DFT results

r²SCAN+SOC predicts that Hf replacing Zr (6-fold site) in WZrC2 (space group P3, trigonal) (1 in 9) has a near-Fermi-level density of states (DOS, window half-width ≈ 0.4 eV) of 0.394 states/eV per atom.

r²SCAN predicts that SnNiAg2S4 (space group Fmm2, orthorhombic) has a near-Fermi-level density of states (DOS, window half-width ≈ 0.4 eV) of 0.218 states/eV per atom, a highest Γ-point phonon frequency of the simulation cell of 330.5 cm^-1 and a maximum local spin moment of 1.369 μ_B.